Calculated properties

## TiCoBi (No. 216)
PET-OMat-S+D3(BJ) (machine-learned potential) results
unit-cell volume (Z = 4): 211.3 Å³